Calculated properties

PBEsol run on NbV4Mo (F-43m) finished: unit cell volume = 343.3 Å³, number of formula units Z = 4